First-principles data

tetragonal CaIr₂Sb₂ in P4/nmm / r2SCAN / average volume per atom 21.3 Å^3/atom
rhombohedral Hg₄PbSe₂Te₃ in R3m / r2SCAN / average volume per atom 35.3 Å^3/atom
CuNiSeS in R3m / r2SCAN / average volume per atom 18.2 Å^3/atom
monoclinic Zn₂SnTe₂Se₂ in P2, at 6 GPa / HSE06 / average volume per atom 25.6 Å^3/atom
orthorhombic Cu₃Zn₅ in Cmmm / r2SCAN / average volume per atom 12.8 Å^3/atom
tetragonal ordered Ta₂.₅Nb₀.₅Rh in P4̄m2 / PBEsol / average volume per atom 16.7 Å^3/atom
hexagonal Cu(CO₃)(OH) in P6₃/m / r2SCAN+rVV10 / average volume per atom 13.7 Å^3/atom
CaLa2InS in P4/mmm / r2SCAN / average volume per atom 32.4 Å^3/atom